DFT results

GeSn3S7Te in P3m1 | rev-vdW-DF2 | unit cell volume 277.2 Å³ | number of formula units Z 1
NaMgZnAlS4 in I-4 | DFT (r2SCAN) | unit cell volume 351.0 Å³ | number of formula units Z 2
HgPt3O6 in Cmmm | DFT (r2SCAN) | unit cell volume (Z = 2) 238.8 Å³ | volume per atom 11.94 Å³
HgZnSSe in Cm | Stillinger-Weber (force field) | cell volume 381.3 Å³ | number of formula units Z 4
Ta4GaSi in P4/mcc | DFT (r2SCAN) | unit cell volume 196.7 Å³ | number of formula units Z 2 | volume per atom 16.39 Å³
Rb3CrF6 in Fm-3m | r2SCAN+U+rVV10 | unit cell volume 721.6 Å³ | number of formula units Z 4 | volume per atom 18.04 Å³
titanium trisulfide in P21/m | vdW-DF-cx | unit cell volume (8 atoms) 144.2 Å³
SrAgBi in P63/mmc | MACE-MPA-0+D3(BJ) (machine-learned potential) | unit cell volume (6 atoms) 168.4 Å³ | volume per atom 28.07 Å³
CoNi in Pm-3m | MS1 | unit cell volume (2 atoms) 22.10 Å³ | volume per atom 11.05 Å³
Sn2Ta2O7 in Fd-3m | MACE-MPA-0 (machine-learned potential) | volume of the conventional unit cell 1232 Å³ | number of formula units Z 8
MgCoIn2 in P42/mnm | DFT-PBEsol | cell volume (16 atoms) 308.5 Å³
Te2Cl in C2/m | r2SCAN+D4 | unit cell volume (Z = 4) 388.8 Å³
Y2NiAuC in P4/mmm | DFT-PBEsol | unit cell volume 88.78 Å³ | number of atoms in the cell 5 | volume per atom 17.76 Å³
Sc5HfZn6 in Cmmm | DFT-PBEsol | volume of the unit cell (24 atoms) 428.3 Å³
ScPb2BiO6 in Amm2 | DFT-PBEsol | volume of the unit cell 291.2 Å³ | number of atoms in the cell 20
Ba2FeSnO6 in Pmmm | DFT-PBEsol | unit cell volume (20 atoms) 263.1 Å³
PbZr3O7 in P21/m | DFT (r2SCAN) | unit cell volume 326.9 Å³ | number of formula units Z 2 | volume per atom 14.86 Å³
Ba6TeSe2S3 in C2/m | r2SCAN+rVV10 | unit cell volume 850.3 Å³ | number of formula units Z 2
NaAs in F-43m | DFT-PBEsol | conventional cell volume 269.6 Å³ | number of atoms in the cell 8
RbK3Lu3HfO7N in Pmn21 | r2SCAN+rVV10 | volume of the conventional unit cell (Z = 2) 483.8 Å³
TaNbO4 in Cmmm | CHGNet 0.3.0 (machine-learned potential) | volume of the unit cell (12 atoms) 146.0 Å³ | volume per atom 12.17 Å³
Mg2STe in P-4m2 | PW91 | unit-cell volume (4 atoms) 114.9 Å³
HfSnSSe3 in P3m1 | PET-OMAD-S+D3(BJ) (machine-learned potential) | cell volume V (6 atoms) 136.7 Å³
Fe2Al3Ga in C2 | DFT-PBEsol | cell volume 150.6 Å³ | number of formula units Z 2 | volume per atom 12.55 Å³
BaSrAg2Bi2 in Pnnm | r2SCAN+rVV10 | unit cell volume (12 atoms) 374.5 Å³ | volume per atom 31.21 Å³
MgSc in C2/m | DFT-PBEsol | volume of the unit cell (8 atoms) 184.4 Å³
monoclinic yttrium nickelate | r2SCAN+U | volume of the conventional unit cell (Z = 4) 212.0 Å³
Ru5NiSi6 in C2/m | DFT (r2SCAN) | cell volume 293.7 Å³ | number of formula units Z 2
TiMoN2 in P-3m1 | DFT-PBEsol | unit cell volume (4 atoms) 38.41 Å³
LiCaSb in Pnma | DFT (r2SCAN) | cell volume V (Z = 4) 294.7 Å³ | volume per atom 24.56 Å³
HfZrPt6 in P63/mmc | DFT (r2SCAN) | conventional cell volume 258.9 Å³ | number of formula units Z 2
osmium disilicide in Fm-3m | SCAN | unit cell volume 179.9 Å³ | number of atoms in the cell 12